Calculated properties

Within DFT-r2SCAN, LiGeF<sub>5</sub> [C2/c, no. 15] is found to have a C46 of 5.7 GPa.
the nickel hafnium germanide Ni<sub>2</sub>HfGe [P6<sub>3</sub>/mmc, no. 194] was studied in DFT-r2SCAN, where its C11 equals 319 GPa, its C12 equals 146 GPa, its C13 equals 110 GPa, its C33 equals 295 GPa and its C44 equals 91.3 GPa.
Na<sub>4</sub>GeO<sub>4</sub> [P-1, no. 2] was studied in DFT-r2SCAN, where its C45 equals 2.4 GPa, its C46 equals 0.2 GPa and its C56 equals 0.9 GPa.
Within DFT-r2SCAN, CoAsTe [P21/c] is found to have a C46 of -20.8 GPa.
Within DFT-r2SCAN, the Mo-Fe-Sn compound MoFeSn [F-43m, no. 216] is found to have a C11 of 336 GPa, a C12 of 114 GPa and a C44 of 43.3 GPa.
the Mg-Au-Zn compound MgAu<sub>2</sub>Zn<sub>2</sub> [I4/mmm, no. 139] was studied in DFT-r2SCAN (remark: elastically unstable), where its C11 equals 83.2 GPa, its C12 equals 94.9 GPa, its C13 equals 82.9 GPa, its C33 equals 206 GPa, its C44 equals 31.5 GPa and its C66 equals 51.8 GPa.
C<sub>14</sub>H<sub>24</sub>N<sub>6</sub>Rb<sub>2</sub> [P-1, no. 2] was studied in r2SCAN+rVV10, where its C45 equals -0.9 GPa, its C46 equals -1.2 GPa and its C56 equals -0.1 GPa.
the V-Fe-Co-Pt compound VFeCoPt [Pmmm, no. 47] was studied in DFT-r2SCAN, where its C44 equals 163 GPa, its C55 equals 164 GPa and its C66 equals 147 GPa.
KTbP4O12 [P21] was studied in DFT-r2SCAN, where its C44 equals 32.5 GPa, its C55 equals 55.5 GPa, its C66 equals 43.9 GPa, its C15 equals -8.7 GPa, its C25 equals -13.5 GPa and its C35 equals 2.3 GPa.
Sc6CP2S3 [C2/m] was studied in DFT-r2SCAN, where its C11 equals 202 GPa, its C12 equals 42.5 GPa, its C13 equals 50.7 GPa, its C22 equals 216 GPa, its C23 equals 73.9 GPa and its C33 equals 201 GPa.
Within DFT-r2SCAN, Ru2TbP2 [I4/mmm] is found to have a C11 of 348 GPa, a C12 of 135 GPa, a C13 of 96.4 GPa, a C33 of 242 GPa, a C44 of 96.4 GPa and a C66 of 159 GPa.
CsVPS<sub>5</sub> [P-1, no. 2] was studied in r2SCAN+rVV10, where its C44 equals 5.7 GPa, its C55 equals 8.8 GPa, its C66 equals 2.1 GPa, its C14 equals -0.6 GPa, its C15 equals 1.9 GPa and its C16 equals -0.4 GPa.
SrLa3MgAlO8 [Amm2] was studied in DFT-r2SCAN, where its C11 equals 275 GPa, its C12 equals 79.8 GPa, its C13 equals 110 GPa, its C22 equals 265 GPa, its C23 equals 101 GPa and its C33 equals 263 GPa.
Within r2SCAN+rVV10, C14H20N6O8S2Zn [P-1] is found to have a C24 of -14.8 GPa, a C25 of 0.4 GPa, a C26 of 2.1 GPa, a C34 of -19.3 GPa, a C35 of -3.9 GPa and a C36 of 1.3 GPa.
Within DFT-r2SCAN, the V-Co-Ru compound V<sub>2</sub>Co<sub>3</sub>Ru [Cmmm, no. 65] is found to have a C11 of 279 GPa, a C12 of 148 GPa, a C13 of 175 GPa, a C22 of 294 GPa, a C23 of 168 GPa and a C33 of 334 GPa.
the strontium gold germanide SrAuGe<sub>3</sub> [I4mm, no. 107] was studied in DFT-r2SCAN, where its C11 equals 102 GPa, its C12 equals 63.6 GPa, its C13 equals 53.7 GPa, its C33 equals 112 GPa, its C44 equals 37.2 GPa and its C66 equals 25.9 GPa.
the Pt-In-Sn compound Pt<sub>9</sub>InSn<sub>2</sub> [P4/mmm, no. 123] was studied in DFT-r2SCAN, where its C11 equals 300 GPa, its C12 equals 183 GPa, its C13 equals 183 GPa, its C33 equals 299 GPa, its C44 equals 82.6 GPa and its C66 equals 81.9 GPa.
the vanadium oxide V<sub>5</sub>O<sub>9</sub> [P1, no. 1] was studied in r2SCAN+U, where its C11 equals 329 GPa, its C12 equals 146 GPa, its C13 equals 135 GPa, its C22 equals 353 GPa, its C23 equals 118 GPa and its C33 equals 341 GPa.
Within DFT-r2SCAN, Rh4Zn3Ga [P4/mmm] is found to have a C11 of 338 GPa, a C12 of 112 GPa, a C13 of 157 GPa, a C33 of 292 GPa, a C44 of 112 GPa and a C66 of 67.0 GPa.
GdYH2I4 [P-6m2] was studied in r2SCAN+rVV10, where its C11 equals 84.8 GPa, its C12 equals 21.3 GPa, its C13 equals 7.1 GPa, its C33 equals 31.2 GPa and its C44 equals 7.0 GPa.
the barium cobalt niobium oxide BaCoNb<sub>2</sub>O<sub>8</sub> [P-1, no. 2] was studied in r2SCAN+U, where its C45 equals 9.3 GPa, its C46 equals 2.4 GPa and its C56 equals -4.8 GPa.
Within r2SCAN+rVV10, the cesium silver mercury chloride Cs<sub>2</sub>AgHgCl<sub>6</sub> [I4/mmm, no. 139] is found to have a C11 of 37.3 GPa, a C12 of 16.5 GPa, a C13 of 10.8 GPa, a C33 of 46.2 GPa, a C44 of 9.5 GPa and a C66 of 18.7 GPa.
Ni4CuSn [C2/m] was studied in DFT-r2SCAN, where its C46 equals -4.1 GPa.
Within r2SCAN+U, the barium titanium oxide BaTi<sub>11</sub>O<sub>20</sub> [P-1, no. 2] is found to have a C11 of 225 GPa, a C12 of 92.7 GPa, a C13 of 123 GPa, a C22 of 285 GPa, a C23 of 108 GPa and a C33 of 261 GPa.